First-principles data

V₇Si (I4/mmm) / r2SCAN / phonon-limited resistivity at 300 K: 85 μΩ cm
(10-10)-oriented La₂PdAs₂ surface (P6₃/mmc), terminated by As (out of La₂As) over 2 La (out of La₂As) and Pd₂As₂ / r2SCAN+rVV10 / tensile surface stress averaged over directions: 0.9 N/m
C₃₆H₂₀Fe₄O₁₂P₂S₂ (P-1) / r2SCAN+rVV10 / volume: 12 Å³/atom
La₂SnTe₄ (C2/m) / r2SCAN+rVV10 / energy above hull: 126 meV/atom / cohesive energy: 4.44 eV/atom / density: 5.57 g/cm³ / formation energy with spin-orbit coupling: -1.293 eV/atom
HoAuAl (Pnma) / r2SCAN / resistivity times mean free path along worst axis: 30.7 ×10⁻¹⁶ Ω m²
CaLaAsS (R3m) / r2SCAN+rVV10 and r2SCAN / electron Frohlich coupling: 0.951 / electron polaron binding: 31 meV / electron polaron mass: 0.42 m_e / hole Frohlich coupling: 1.30 / hole polaron binding: 42 meV / hole polaron mass: 0.98 m_e
BaCa₂Te₃ (P-3m1), holes / r2SCAN with spin–orbit coupling / Seebeck coefficient at 300 K (doping 1e+18 per cm³): 422 μV/K / Seebeck coefficient at 300 K (doping 1e+19 per cm³): 239 μV/K / Seebeck coefficient at 300 K (doping 1e+20 per cm³): 100 μV/K
Sc₆AsP₅ (C2/m) / r2SCAN / elastic constant (C11): 187 GPa / elastic constant (C12): 51.6 GPa / elastic constant (C13): 63.4 GPa / elastic constant (C22): 187 GPa / elastic constant (C23): 63.7 GPa / elastic constant (C33): 175 GPa